Calculated properties

r2SCAN+rVV10 predicts that Ta-Si-Al-Ti-O glass (cation ratio Ta:Si:Al:Ti = 53:21:13:13) (remark: a learned potential made the glass) has a phonon contribution to the entropy at 300 K of 2.16 k_B per atom and a ZPE of 81.0 meV per atom.
r2SCAN+rVV10 gives Hf-Al-Si-O glass (cation ratio Hf:Al:Si = 56:35:9) (remark: a learned potential made the glass) a phonon contribution to the entropy at 300 K of 2.10 k_B per atom and a ZPE of 78.3 meV per atom.
r2SCAN+rVV10 gives amorphous Zr39Ti35Si26 oxide (remark: a learned potential made the glass) a phonon contribution to the entropy at 300 K of 2.03 k_B per atom and a ZPE of 80.2 meV per atom.
r2SCAN+rVV10 predicts that silicon-tellurium-selenium glass (33 at.% Si, 49 at.% Te and 18 at.% Se) (remark: a learned potential made the glass) has a phonon contribution to the entropy at 300 K of 4.75 k_B per atom and a ZPE of 33.2 meV per atom.
r2SCAN+rVV10 predicts that amorphous Nb35Ta7Te58 oxide (remark: a learned potential made the glass) has a phonon contribution to the entropy at 300 K of 2.63 k_B per atom and a ZPE of 66.2 meV per atom.
r2SCAN+rVV10 predicts that germanium-antimony-selenium glass (31 at.% Ge, 7 at.% Sb and 62 at.% Se) (remark: a learned potential made the glass) has a phonon contribution to the entropy at 300 K of 4.88 k_B per atom and a ZPE of 27.2 meV per atom.
r2SCAN+rVV10 gives amorphous Ge50S25Se25 (remark: a learned potential made the glass) a phonon contribution to the entropy at 300 K of 4.35 k_B per atom and a ZPE of 31.7 meV per atom.
r2SCAN+rVV10 gives Hf-Al-O glass (cation ratio Hf:Al = 73:27) (remark: a learned potential made the glass) a phonon contribution to the entropy at 300 K of 2.24 k_B per atom and a ZPE of 73.2 meV per atom.
r2SCAN+rVV10 predicts that Si-K-B-O glass (cation ratio Si:K:B = 50:29:21) (remark: a learned potential made the glass) has a phonon contribution to the entropy at 300 K of 2.20 k_B per atom and a ZPE of 96.4 meV per atom.
r2SCAN+rVV10 gives Al-Hf-Y-O glass (cation ratio Al:Hf:Y = 42:36:22) (remark: a learned potential made the glass) a phonon contribution to the entropy at 300 K of 2.15 k_B per atom and a ZPE of 75.0 meV per atom.
r2SCAN+rVV10 gives Zn-Ga-O glass (cation ratio Zn:Ga = 66:34) (remark: a learned potential made the glass) a phonon contribution to the entropy at 300 K of 2.68 k_B per atom and a ZPE of 62.6 meV per atom.
r2SCAN+rVV10 predicts that Hf$_{20.5}$Y$_{18.1}$O$_{47.9}$N$_{13.5}$ glass (remark: a learned potential made the glass) has a phonon contribution to the entropy at 300 K of 2.56 k_B per atom and a ZPE of 63.2 meV per atom.
r2SCAN+rVV10 gives Si$_{33}$Ca$_{3.1}$B$_{2.3}$O$_{40.1}$N$_{21.6}$ glass (remark: a learned potential made the glass) a phonon contribution to the entropy at 300 K of 1.53 k_B per atom and a ZPE of 106 meV per atom.
r2SCAN+rVV10 predicts that (Si$_{0.77}$Zr$_{0.23}$)O$_2$ glass (remark: a learned potential made the glass) has a phonon contribution to the entropy at 300 K of 1.86 k_B per atom and a ZPE of 96.1 meV per atom.
r2SCAN+rVV10 predicts that germanium-tellurium-sulfur glass (15 at.% Ge, 50 at.% Te and 35 at.% S) (remark: a learned potential made the glass; the alloy has partly unmixed) has a phonon contribution to the entropy at 300 K of 4.97 k_B per atom and a ZPE of 29.1 meV per atom.
r2SCAN+rVV10 gives silicon-antimony-selenium glass (19 at.% Si, 27 at.% Sb and 54 at.% Se) (remark: a learned potential made the glass) a phonon contribution to the entropy at 300 K of 4.76 k_B per atom and a ZPE of 31.4 meV per atom.
r2SCAN+rVV10 predicts that amorphous Si60C40 at 2.468 g/cm³ (remark: a learned potential made the glass) has a phonon contribution to the entropy at 300 K of 1.58 k_B per atom and a ZPE of 88.4 meV per atom.
r2SCAN+rVV10 predicts that germanium-silicon-tellurium-selenium glass (18 at.% Ge, 30 at.% Si, 36 at.% Te and 16 at.% Se) (remark: a learned potential made the glass) has a phonon contribution to the entropy at 300 K of 4.55 k_B per atom and a ZPE of 33.4 meV per atom.
r2SCAN+rVV10 predicts that amorphous Ta50Si43Ti7 oxide (remark: a learned potential made the glass) has a phonon contribution to the entropy at 300 K of 2.13 k_B per atom and a ZPE of 85.1 meV per atom.
r2SCAN+rVV10 gives amorphous Si95Al5 oxynitride with 44% N (remark: a learned potential made the glass) a phonon contribution to the entropy at 300 K of 1.42 k_B per atom and a ZPE of 107 meV per atom.
r2SCAN+rVV10 gives amorphous Al51Y28Si21 oxide (remark: a learned potential made the glass) a phonon contribution to the entropy at 300 K of 1.86 k_B per atom and a ZPE of 86.0 meV per atom.
r2SCAN+rVV10 predicts that gallium-selenium glass (9 at.% Ga and 91 at.% Se) (remark: a learned potential made the glass) has a phonon contribution to the entropy at 300 K of 5.27 k_B per atom and a ZPE of 24.7 meV per atom.
r2SCAN+rVV10 gives amorphous Hf37La31Al25Zr7 oxide (remark: a learned potential made the glass) a phonon contribution to the entropy at 300 K of 2.47 k_B per atom and a ZPE of 67.5 meV per atom.
r2SCAN+rVV10 gives amorphous Ge23As18Se41Te18 (remark: a learned potential made the glass) a phonon contribution to the entropy at 300 K of 5.03 k_B per atom and a ZPE of 26.0 meV per atom.
r2SCAN predicts that non-crystalline Zr$_3$Ni (remark: a learned potential made the glass) has a phonon contribution to the entropy at 300 K of 4.61 k_B per atom and a ZPE of 25.5 meV per atom.
r2SCAN+rVV10 gives amorphous Si63Al32Ca5 oxide (remark: a learned potential made the glass) a phonon contribution to the entropy at 300 K of 1.76 k_B per atom and a ZPE of 99.0 meV per atom.
r2SCAN+rVV10 predicts that Hf$_{27.5}$Si$_{5.4}$Zr$_{2.9}$O$_{50.2}$N$_{14.1}$ glass (remark: a learned potential made the glass) has a phonon contribution to the entropy at 300 K of 2.35 k_B per atom and a ZPE of 73.3 meV per atom.
r2SCAN+rVV10 gives Ca/B-doped SiO$_2$ glass (9 cation % Ca and 7 cation % B) (remark: a learned potential made the glass) a phonon contribution to the entropy at 300 K of 1.74 k_B per atom and a ZPE of 103 meV per atom.
r2SCAN+rVV10 predicts that Si-B-Zr-O glass (cation ratio Si:B:Zr = 53:36:11) (remark: a learned potential made the glass; the cells have voids) has a phonon contribution to the entropy at 300 K of 1.74 k_B per atom and a ZPE of 109 meV per atom.
r2SCAN predicts that amorphous Fe68B14Ga12Zr6 (remark: a learned potential made the glass) has a phonon contribution to the entropy at 300 K of 3.34 k_B per atom and a ZPE of 43.3 meV per atom.
r2SCAN+rVV10 predicts that Al-Ti-Ta-O glass (cation ratio Al:Ti:Ta = 52:35:13) (remark: a learned potential made the glass) has a phonon contribution to the entropy at 300 K of 1.85 k_B per atom and a ZPE of 82.6 meV per atom.
r2SCAN+rVV10 gives gallium-germanium-selenium glass (25 at.% Ga, 40 at.% Ge and 35 at.% Se) (remark: a learned potential made the glass) a phonon contribution to the entropy at 300 K of 4.40 k_B per atom and a ZPE of 29.4 meV per atom.